Calculated properties

With HSE06+D3, we obtain for triclinic HfSbSiSe6 in P-1 a unit cell volume of 896.4 Å³ and a number of formula units Z of 4.
Calculations on Na3VTe4 in I-43m with vdW-DF3-opt2 yield a unit cell volume of 477.7 Å³ and a number of formula units Z of 2.
Calculations on HgZn5Te6 in Cm with DFT-LDA yield a unit cell volume (Z = 2) of 679.8 Å³ and a volume per atom of 28.32 Å³.
With GGA-PBE, we obtain for rhombohedral NdZnPO in R-3m a unit cell volume (hexagonal axes, Z = 6) of 433.2 Å³ and a volume per atom of 18.05 Å³.